[PBE] Ba2S3 (I41md): unit-cell volume (20 atoms) = 600.2 Å³
[PET-OMat-S (machine-learned potential)] Pt2Co4Fe2Mn (P3m1): unit-cell volume (Z = 1) = 113.6 Å³
[PBEsol] Ag2CuTeS3Br (Cm): unit-cell volume (Z = 2) = 364.3 Å³, volume per atom = 22.77 Å³
[LDA] lithium tetraiodoindate (P-3m1): unit-cell volume (Z = 2) = 371.3 Å³